ordered LiGeAs$_{0.25}$P$_{0.75}$ (R3m) | GGA-PBEsol (remark: doubtful: the cell and its end members may not have kept one structure) | ΔE$_{mix}$ vs. R3m LiGeP and R3m LiGeAs 0.728 meV atom⁻¹